Crystal	Symmetry	Case	Theory	Isotropic part of the surface stress tensor (positive for tension) [N/m]
BaZn2F6 (10-10)	P-31m	outermost layer 2 F, subsurface Zn	DFT-r2SCAN	0.2